Compound  Symmetry  System  Method  Remark  Result
C12H12N2Po2  P-1, No. 2  -  r2SCAN+D3(BJ)  doubtful: the cell isn't fully relaxed  hole mass (harmonic mean over directions) 0.765 m_e
Ba2LaTaO6  C2/m, No. 12  +1% uniaxial strain along [100], other dimensions held  PBEsol  doubtful  hole mass (harmonic mean over directions) 1.527 m_e
C16H28N2O2Hg  C2  -  LDA  -  hole mass (harmonic mean over directions) 4.891 m_e
MgHg2S3  Cm, No. 8  Cm order  PBEsol  -  hole mass (harmonic mean over directions) 0.181 m_e; energy relative to the Cc order 1.094 meV/atom